Y10NiAl3 [P63/mmc] by r2SCAN (remark: not an altermagnet) -> spin polarisation of a current along its best direction 0.00 %, largest altermagnetic splitting 0.00 eV, mean altermagnetic splitting 0.000 eV
Cu2PdO3 [C2/c] by r2SCAN+U (remark: not an altermagnet) -> spin polarisation of a current along its best direction 0.00 %, largest altermagnetic splitting 0.00 eV, mean altermagnetic splitting 0.000 eV